Simulation summary

CaPdAl3 (space group I4mm, No. 107)
functional: r2SCAN
Drude plasma energy ħΩ_p: 5.99 eV
rms Fermi velocity ⟨v_F²⟩^(1/2): 8.34 ×10⁵ m/s
product of electrical resistivity ρ and carrier mean free path λ: 11.7 ×10⁻¹⁶ Ω m²
minimum plasma energy ħω_p: 5.94 eV
ωp,max: 6.09 eV
ρλ product along the best axis: 11.4 ×10⁻¹⁶ Ω m²

Co3Ni12Pt (space group P4/mmm)
functional: r2SCAN
average Co Bader charge: 0.23 e
average Ni Bader charge: 0.00 e
average Pt Bader charge: -0.69 e